Simulation summary

We ran DFT (r2SCAN) on SnTa3(PO4)6 in R3 and found that its Sn-site V$_{zz}$ is 0.82 ×10²¹ V/m² and its EFG asymmetry (Sn) is 0.00.
We ran DFT (r2SCAN) on Ca$_{2}$Rh$_{2}$Si in C2/c, monoclinic and found that its Ca-site V$_{zz}$ is -3.99 ×10²¹ V/m², its EFG asymmetry (Ca) is 0.99, its magnitude of the Ca quadrupole coupling constant is 3.94 MHz, its highest pure quadrupole resonance frequency of calcium is 0.755 MHz, its Rh-site V$_{zz}$ is -13.5 ×10²¹ V/m² and its EFG asymmetry (Rh) is 0.22.
When Co$_{2}$NiSi in I-4m2, tetragonal is calculated with DFT (r2SCAN), the Ni-site V$_{zz}$ is 2.42 ×10²¹ V/m², the EFG asymmetry (Ni) is 0.00, the magnitude of the Ni quadrupole coupling constant is 9.46 MHz, the highest pure quadrupole resonance frequency of nickel is 4.73 MHz, the Si-site V$_{zz}$ is -0.10 ×10²¹ V/m² and the EFG asymmetry (Si) is 0.00.
We ran DFT (r2SCAN) on Rh$_{6}$SnTa in P4/mmm, tetragonal and found that its Ta-site V$_{zz}$ is -1.36 ×10²¹ V/m², its EFG asymmetry (Ta) is 0.00, its magnitude of the Ta quadrupole coupling constant is 104 MHz, its highest pure quadrupole resonance frequency of tantalum is 22.3 MHz, its Sn-site V$_{zz}$ is 2.88 ×10²¹ V/m² and its EFG asymmetry (Sn) is 0.00.